First-principles data

| Compound | Space group | System | Method | Remark | Result | measured |
|---|---|---|---|---|---|---|
| LaGeSbO6 | P312 | - | r2SCAN | - | strongest IR peak position 500 cm-1; integrated molar absorption coefficient of the strongest IR band 1997 km/mol; total integrated IR intensity 6984 km/mol; maximum polar LO phonon wavenumber 721 cm-1 | - |
| Cs2TiTe2S | C2/m | - | r²SCAN+rVV10 | - | Cs 5p electron count per atom (filled states) 6.0; centroid of the occupied Cs 5p PDOS (E_VBM = 0) -7.98 eV; Ti 3d electron count per atom (filled states) 2.7; centroid of the occupied Ti 3d PDOS (E_VBM = 0) -1.78 eV; Te 5s electron count per atom (filled states) 1.8; centroid of the occupied Te 5s PDOS (E_VBM = 0) -9.59 eV | - |
| Sn5TeSe4 | C2/m | - | r²SCAN+SOC | The undoped crystal's own electrons and holes change the coefficient by 10 μV/K or more up to 10¹⁸ per cm³ at 300 K, up to 10¹⁹ at 600 K and up to 10²⁰ at 900 K, and the second set's often at heavier doping and lower temperature too. Those values, of which some even have their sign reversed, hang on the gap, and on giving electrons and holes the same relaxation time. r2SCAN usually makes a gap too narrow. HSE06 gives these bands a gap of 0.14 eV | intrinsic thermopower along the most conductive direction at 300 K -100 μV K⁻¹; intrinsic thermopower along the most conductive direction at 600 K -31 μV K⁻¹; intrinsic thermopower along the most conductive direction at 900 K 4 μV K⁻¹; thermopower S at 300 K (undoped, direction of second-highest electrical conductivity) -88 μV K⁻¹; thermopower S at 600 K (undoped, direction of second-highest electrical conductivity) -36 μV K⁻¹; thermopower S at 900 K (undoped, direction of second-highest electrical conductivity) 6 μV K⁻¹ | - |
| kesterite Ag2ZnSnTe4 | - | - | HSE06 | - | mean atomic volume 32.4 Å³ per atom | - |
| cubic NaF(100) on top of monoclinic Y2SiO5(10-1) | - | - | r²SCAN+rVV10 with HSE06 band edges | - | valence band step from Y2SiO5 to NaF -2.63 eV; conduction band step from Y2SiO5 to NaF -0.355 eV | - |
| Li2PbO3 | C2/c | - | r2SCAN | - | rms atomic displacement of lithium per Cartesian direction at 298 K 0.169 Å; rms atomic displacement of lead per Cartesian direction at 298 K 0.073 Å; rms atomic displacement of oxygen per Cartesian direction at 298 K 0.104 Å | - |
| NpHBr6 | C2/m | - | r²SCAN+rVV10 | - | energy above the convex hull 39 meV per atom; E_coh 3.04 eV per atom; ρ 4.82 g/cm^3; formation energy per atom including spin-orbit coupling -1.040 eV per atom | - |
| Tl6MnCl8 | Fm-3m | - | r²SCAN+U+rVV10 | - | energy above the convex hull 55 meV per atom; ρ 5.25 g/cm^3; formation energy per atom including spin-orbit coupling -1.139 eV per atom | - |
| Zn8S5Te3 | P3m1 | Cd_{Zn} (site 6 of 8), 1 of 32 replaced | optB88-vdW | doubtful: it includes the strain energy of another functional's geometry | substitution energy E_sub 0.21 eV | - |
| AuSn3Sb (010) | P21/c | 8.9 Å thick film | rev-vdW-DF2 | doubtful: it includes the strain energy of another functional's geometry | γ_surf 0.48 J/m2 | - |
| bismuth copper oxyselenide | P4/nmm | - | HSE06 | - | calculated electronic band gap 1.13 eV | band gap 0.8 eV (ZrSiCuAs type, indirect) |
| RhNiCu | P4mm | - | PBEsol | - | net magnetic moment μ 0.36 μB/atom | - |
| CaGa5 | Immm | - | r2SCAN | - | density of states at the Fermi energy 0.29 per eV per atom | - |
| wurtzite BAs | P63mc | (10-10) surface | HSE06, as a correction to r²SCAN+rVV10 | - | surface HSE06 ionization potential 4.88 eV; E_vac − E_CBM (HSE06, most stable face) 3.11 eV | - |
| Tl3In2GaI6 | C2/m | - | r²SCAN+rVV10 | - | unsigned quadrupole coupling constant (QCC) of Ga 2.89 MHz; maximum gallium nuclear quadrupole resonance (NQR) frequency 1.49 MHz | - |
| single-layer MoSSe (S side down) contacted by NiSi2(110) | - | - | r²SCAN+rVV10 | - | unrelaxed work of adhesion 0.378 J/m2; equilibrium interlayer distance d_eq 3.17 Å; WF of the contact 5.03 eV; vacuum level (VL) shift due to the added sheet -0.688 eV | - |
| C17H16N2 | P-1 | V_{H}, site multiplicity 2, Wyckoff letter i, coordinates 0.44, 0.54, 0.37 | r²SCAN+rVV10 with HSE06 band edges | - | zero-phonon transition energy for electron capture by the q = +1 defect 2.52 eV; d_FC (electron capture, initial charge state +1) 0.27 eV; avg. phonon energy (e⁻ capture at q = +1) 84 meV; classical barrier for nonradiative electron capture in the +1 charge state 4.62 eV; vertical emission energy for radiative electron capture by the +1 state 2.24 eV; PL FWHM (300 K, electron capture, initial charge +1) 0.37 eV | - |
| TiTaNi2Al4 | Pmm2 | - | PET-OMat-S (machine-learned potential) | - | lowest optical-branch frequency at the BZ center (negative for an imaginary mode) 90.39 cm-1 | - |
| LaPdF6 | P-1 | - | HSE06 | - | calculated lowest direct bandgap 3.45 eV | - |
| Sc3Ir4In | R-3m | - | r2SCAN | - | elastic modulus c11 317 GPa; elastic modulus c12 126 GPa; elastic modulus c13 118 GPa; elastic modulus c33 320 GPa; elastic modulus c44 89.0 GPa; elastic modulus c14 -10.9 GPa | - |
| LaAg2PuO2Se2 | P4mm | - | r²SCAN shifted to the HSE06 gap | - | zero-frequency electronic refractive index 2.57; electronic contribution to the dielectric constant 6.62; real part of the complex refractive index at 589 nm 2.82; optical birefringence (λ → ∞) 0.059; refractive-index anisotropy at 589 nm 0.045; threshold energy for direct absorption of 1 per micrometer 2.02 eV | - |
| C9H10N4O3 | P-1 | - | r²SCAN+rVV10 shifted to the HSE06 gap | - | threshold energy for direct absorption of 1 per micrometer 4.50 eV; calculated absorption onset energy minus bandgap 0.00 eV; threshold energy for direct absorption of 10 per micrometer 4.60 eV; absorption coefficient at 589 nm from direct transitions 0.00 per μm; ideal solar cell efficiency for a 0.5 μm thick absorber with direct absorption only 0.0 % | - |
| Li2Ba2USe5 | C2/m | - | r²SCAN+rVV10 | - | mean atomic volume 27.2 Å³ per atom | - |
| C10H16N2S4 | P-1 | - | r²SCAN+rVV10 | - | energy above the convex hull 144 meV per atom; E_coh 4.34 eV per atom; ρ 1.52 g/cm^3 | - |
| Li2C5O5·2H2O | C2/c | - | r²SCAN+rVV10 | - | V_zz at the Li nucleus 0.047 ×10²¹ V/m²; quadrupole asymmetry parameter for lithium 0.62; unsigned quadrupole coupling constant (QCC) of Li 0.045 MHz; maximum lithium nuclear quadrupole resonance (NQR) frequency 0.024 MHz | - |
| Sc2ZrNiCu2Al3 | Amm2 | - | r²SCAN+rVV10 | - | formation enthalpy -0.56 eV per atom | - |
| LiHgZn2F8 | Cmmm | - | r2SCAN | - | electron mass parallel to the a-axis 10 m0; effective electron mass in the c direction 17 m0 | - |
| Lu2YAlO6 | R-3 | - | r2SCAN | - | mean atomic volume 12.3 Å³ per atom | - |
| MoPd14Cu | P4/mmm | - | r2SCAN | - | reflectivity (450 nm) 66 %; reflectivity (550 nm) 70 %; reflectivity (633 nm) 74 %; reflectivity (650 nm) 75 % | - |
| MgMoO4 | P4/nbm | - | LDA | doubtful | harmonic mean of the directional hole effective masses 1.748 m0 | - |
| CsPdCl3 | C2/m | on the lattice of CsPdBr3 | HSE06 | - | calculated lowest direct bandgap 3.232 eV | - |
| R-3m LaCuO2(01-12) on P4/nmm LaCuOS(102) | - | - | r²SCAN+rVV10 | - | work of separation 1.12 J/m2; shortest interatomic distance across the interface 2.39 Å; interface dipole -0.427 eV | - |